DFT results

formula	symmetry	theory	result
Nb6FeGa2	P-62m	r²SCAN	E_above_hull 53 meV per atom; cohesive energy 5.64 eV atom⁻¹; DOS at the Fermi level 0.60 per eV per atom; Sommerfeld parameter γ from the bare DOS at E_F 12.78 mJ/(mol K²); density 8.33 g/cm3
Co2MnV	Fm-3m	r²SCAN	E_above_hull 0.0 meV per atom; cohesive energy 4.55 eV atom⁻¹; DOS at the Fermi level 0.66 per eV per atom; Sommerfeld parameter γ from the bare DOS at E_F 6.20 mJ/(mol K²); density 7.83 g/cm3
Ag2ZrHf3	P4mm	r²SCAN	E_above_hull 0.0 meV per atom; cohesive energy 5.19 eV atom⁻¹; DOS at the Fermi level 0.40 per eV per atom; Sommerfeld parameter γ from the bare DOS at E_F 5.70 mJ/(mol K²); density 11.28 g/cm3; E_form (SOC) -0.105 eV atom⁻¹
PtPd9Sc2	P4/mmm	r²SCAN	E_above_hull 42 meV per atom; cohesive energy 4.81 eV atom⁻¹; DOS at the Fermi level 0.68 per eV per atom; Sommerfeld parameter γ from the bare DOS at E_F 19.1 mJ/(mol K²); density 11.13 g/cm3; E_form (SOC) -0.589 eV atom⁻¹
CuRh4Mg3	Pmmm	r²SCAN	E_above_hull 48 meV per atom; cohesive energy 4.16 eV atom⁻¹; DOS at the Fermi level 0.72 per eV per atom; Sommerfeld parameter γ from the bare DOS at E_F 13.60 mJ/(mol K²); density 8.04 g/cm3
Ni15GeSi4	P4/mmm	r²SCAN	E_above_hull 1 meV per atom; cohesive energy 5.02 eV atom⁻¹; DOS at the Fermi level 0.48 per eV per atom; Sommerfeld parameter γ from the bare DOS at E_F 22.4 mJ/(mol K²); density 8.41 g/cm3
AuPd2Mo	P4/mmm	r²SCAN	E_above_hull 0.0 meV per atom; cohesive energy 4.40 eV atom⁻¹; DOS at the Fermi level 0.55 per eV per atom; Sommerfeld parameter γ from the bare DOS at E_F 5.24 mJ/(mol K²); density 13.48 g/cm3; E_form (SOC) -0.093 eV atom⁻¹
VNb3Te6	P6_322	r2SCAN+rVV10	E_above_hull 0.0 meV per atom; cohesive energy 4.62 eV atom⁻¹; DOS at the Fermi level 0.13 per eV per atom; Sommerfeld parameter γ from the bare DOS at E_F 3.0 mJ/(mol K²); density 7.37 g/cm3; E_form (SOC) -0.588 eV atom⁻¹
ZrInFeS3	Cmcm	r²SCAN	E_above_hull 73 meV per atom; cohesive energy 4.66 eV atom⁻¹; DOS at the Fermi level 0.22 per eV per atom; Sommerfeld parameter γ from the bare DOS at E_F 3.12 mJ/(mol K²); density 4.63 g/cm3
Zr2Mg2Sc3	Cmmm	r²SCAN	E_above_hull 46 meV per atom; cohesive energy 3.83 eV atom⁻¹; DOS at the Fermi level 0.72 per eV per atom; Sommerfeld parameter γ from the bare DOS at E_F 11.83 mJ/(mol K²); density 3.65 g/cm3
Al4Ag	I4/m	r²SCAN	E_above_hull 66 meV per atom; cohesive energy 3.40 eV atom⁻¹; DOS at the Fermi level 0.32 per eV per atom; Sommerfeld parameter γ from the bare DOS at E_F 3.80 mJ/(mol K²); density 4.38 g/cm3
AlCo2Fe2	R-3m	r²SCAN	E_above_hull 40 meV per atom; cohesive energy 4.76 eV atom⁻¹; DOS at the Fermi level 0.41 per eV per atom; Sommerfeld parameter γ from the bare DOS at E_F 4.80 mJ/(mol K²); density 7.34 g/cm3
CuSrBa	Pm	r2SCAN+rVV10	E_above_hull 63 meV per atom; cohesive energy 2.74 eV atom⁻¹; DOS at the Fermi level 0.59 per eV per atom; Sommerfeld parameter γ from the bare DOS at E_F 4.14 mJ/(mol K²); density 3.71 g/cm3
ZnPtZr6	I4/mmm	r²SCAN	E_above_hull 57 meV per atom; cohesive energy 5.50 eV atom⁻¹; DOS at the Fermi level 0.71 per eV per atom; Sommerfeld parameter γ from the bare DOS at E_F 13.28 mJ/(mol K²); density 8.02 g/cm3; E_form (SOC) -0.335 eV atom⁻¹
Hg2CsF7	Cmmm	r2SCAN+rVV10	E_above_hull 35 meV per atom; cohesive energy 2.52 eV atom⁻¹; DOS at the Fermi level 0.26 per eV per atom; Sommerfeld parameter γ from the bare DOS at E_F 6.2 mJ/(mol K²); density 6.20 g/cm3; E_form (SOC) -1.682 eV atom⁻¹
NiBaGe3	I4mm	r²SCAN	E_above_hull 42 meV per atom; cohesive energy 4.11 eV atom⁻¹; DOS at the Fermi level 0.35 per eV per atom; Sommerfeld parameter γ from the bare DOS at E_F 4.15 mJ/(mol K²); density 6.78 g/cm3